Within DFT (PBEsol), SrLi2Ag (space group Cmcm) is found to have a unit cell volume (16 atoms) of 404.8 Å³.

CrSBr (space group Pmmn) was studied in rev-vdW-DF2, where its unit cell volume equals 132.3 Å³ and its number of formula units Z equals 2.

Within DFT (r2SCAN), Ga$_{3}$PTe$_{3}$ (space group C222$_{1}$) is found to have a unit cell volume of 781.2 Å³, a number of atoms in the cell of 28 and a volume per atom of 27.90 Å³.

Within MACE-MPA-0 (machine-learned potential), TiP (space group P63/mmc) is found to have a unit cell volume of 123.3 Å³ and a number of atoms in the cell of 8.

CoTl$_{2}$ (space group Fddd) was studied in DFT (r2SCAN), where its unit cell volume equals 1008 Å³ and its number of formula units Z equals 16.

AuBa$_{2}$Cu (space group R3m) was studied in hybrid DFT (HSE06), where its unit cell volume (hexagonal axes) equals 471.8 Å³ and its number of formula units Z equals 3.

defect chalcopyrite mercury gallium selenide was studied in DFT (r2SCAN), where its unit cell volume equals 366.1 Å³ and its number of formula units Z equals 2.

ordered MgSe$_{0.125}$Te$_{0.875}$ (space group R3m) was studied in MACE-MPA-0 (machine-learned potential), where its unit cell volume (hexagonal axes, 48 atoms) equals 1597 Å³.

Within DFT (r2SCAN), Am$_{2}$MoO$_{9}$Ra$_{3}$ (space group P$\bar{3}$m1) is found to have a unit cell volume of 247.7 Å³, a number of atoms in the cell of 15 and a volume per atom of 16.51 Å³.

BaGaPt (space group P2$_{1}$3) was studied in DFT (r2SCAN), where its unit cell volume (Z = 4) equals 324.7 Å³.

Au$_{3}$BiS$_{4}$ (space group C2/m) was studied in DFT (r2SCAN), where its unit cell volume equals 347.0 Å³ and its number of atoms in the cell equals 16.

ScSi$_{2}$ (scandium disilicide) (space group Cmcm) was studied in DFT (r2SCAN), where its unit cell volume (Z = 4) equals 201.8 Å³.

Within DFT (PBEsol), CdHgSe$_{2}$ (space group R$\bar{3}$m) is found to have a unit cell volume (hexagonal axes) of 271.3 Å³, a number of formula units Z of 3 and a volume per atom of 22.61 Å³.

B$_{2}$CaRh$_{3}$ (space group P6/mmm) was studied in DFT (r2SCAN), where its unit cell volume (6 atoms) equals 78.00 Å³.

Within DFT (PBE), KN$_{2}$NaPb (space group P$\bar{4}$m2) is found to have a unit cell volume of 108.3 Å³ and a number of atoms in the cell of 5.

Within r2SCAN+U, NiO$_{6}$Pd$_{2}$Rb$_{2}$ (space group C2/m) is found to have a unit cell volume of 314.4 Å³ and a number of formula units Z of 2.

Within DFT (PBEsol), CuIn$_{3}$La (space group Fmm2) is found to have a unit cell volume (Z = 4) of 464.4 Å³.

Within r2SCAN+rVV10, AgCrF$_{7}$Fe (space group Cc) is found to have a unit cell volume of 497.2 Å³, a number of formula units Z of 4 and a volume per atom of 12.43 Å³.

hexagonal copper(II) sulfide was studied in revTPSS, where its unit cell volume (12 atoms) equals 200.6 Å³.

Within DFT (r2SCAN), AlAs$_{4}$CuGeSi (space group I$\bar{4}$) is found to have a unit cell volume of 345.4 Å³, a number of formula units Z of 2 and a volume per atom of 21.59 Å³.

Se (selenium) (space group C2) was studied in PBE+D3(BJ) (remark: doubtful: it relaxed to a cell whose proportions differ from the given one's by over 8%), where its unit cell volume equals 146.6 Å³, its number of atoms in the cell equals 6 and its volume per atom equals 24.44 Å³.

GaSn2Ge2 (space group I41/amd) was studied in r2SCAN+rVV10, where its unit cell volume (20 atoms) equals 543.8 Å³.

ordered Sn$_{0.5}$Ge$_{0.125}$Si$_{0.375}$ (space group Pm) was studied in DFT (PBE), where its unit cell volume equals 226.9 Å³ and its number of atoms in the cell equals 8.

Within GFN1-xTB (tight binding), MoSi5C6 (space group P3m1) is found to have a unit cell volume of 141.0 Å³ and a number of atoms in the cell of 12.